{"formula": "CaPtGe3", "sg": "I4mm", "xc": "DFT-r2SCAN", "Vzz(Ca) [×10²¹ V/m²]": 0.76, "asymmetry parameter of the electric field gradient at Ca": 0.00, "unsigned quadrupole coupling constant (QCC) of Ca [MHz]": 0.753, "highest NQR transition frequency for Ca [MHz]": 0.161}
{"formula": "In2LaSr", "sg": "No. 123", "xc": "DFT-r2SCAN", "Vzz(Sr) [×10²¹ V/m²]": 1.27, "asymmetry parameter of the electric field gradient at Sr": 0.00, "unsigned quadrupole coupling constant (QCC) of Sr [MHz]": 9.40, "highest NQR transition frequency for Sr [MHz]": 1.57, "Vzz(La) [×10²¹ V/m²]": -4.21, "asymmetry parameter of the electric field gradient at La": 0.00}
{"formula": "Ba5MgIn2", "sg": "I4/mcm", "xc": "DFT-r2SCAN", "Vzz(Mg) [×10²¹ V/m²]": -0.34, "asymmetry parameter of the electric field gradient at Mg": 0.32, "unsigned quadrupole coupling constant (QCC) of Mg [MHz]": 1.65, "highest NQR transition frequency for Mg [MHz]": 0.485, "Vzz(In) [×10²¹ V/m²]": 10.1, "asymmetry parameter of the electric field gradient at In": 0.62}
{"formula": "BiCoSb", "sg": "No. 31", "xc": "DFT-r2SCAN", "Vzz(Co) [×10²¹ V/m²]": -2.38, "asymmetry parameter of the electric field gradient at Co": 0.60, "unsigned quadrupole coupling constant (QCC) of Co [MHz]": 24.2, "highest NQR transition frequency for Co [MHz]": 4.98, "Vzz(Bi) [×10²¹ V/m²]": -44.2, "asymmetry parameter of the electric field gradient at Bi": 0.27}
{"formula": "Ca2GdO3", "sg": "P-3m1", "xc": "DFT-r2SCAN", "Vzz(Ca) [×10²¹ V/m²]": -0.14, "asymmetry parameter of the electric field gradient at Ca": 0.94, "unsigned quadrupole coupling constant (QCC) of Ca [MHz]": 0.141, "highest NQR transition frequency for Ca [MHz]": 0.027, "Vzz(Gd) [×10²¹ V/m²]": -3.55, "asymmetry parameter of the electric field gradient at Gd": 0.18}
{"formula": "La3Ag3Au2", "sg": "P-62m", "xc": "DFT-r2SCAN", "Vzz(La) [×10²¹ V/m²]": 3.72, "unsigned quadrupole coupling constant (QCC) of La [MHz]": 18.5, "highest NQR transition frequency for La [MHz]": 3.97, "Vzz(Ag) [×10²¹ V/m²]": -10.4, "asymmetry parameter of the electric field gradient at Ag": 0.93}
{"formula": "GaIn3Mg", "sg": "No. 2", "xc": "DFT-r2SCAN", "Vzz(Mg) [×10²¹ V/m²]": 0.49, "asymmetry parameter of the electric field gradient at Mg": 0.87, "unsigned quadrupole coupling constant (QCC) of Mg [MHz]": 2.36, "highest NQR transition frequency for Mg [MHz]": 0.638, "Vzz(Ga) [×10²¹ V/m²]": -2.42, "asymmetry parameter of the electric field gradient at Ga": 0.44}
{"formula": "Ga2Rh2Sr", "sg": "No. 139", "xc": "DFT-r2SCAN", "Vzz(Ga) [×10²¹ V/m²]": 2.75, "asymmetry parameter of the electric field gradient at Ga": 0.00, "unsigned quadrupole coupling constant (QCC) of Ga [MHz]": 11.4, "highest NQR transition frequency for Ga [MHz]": 5.68}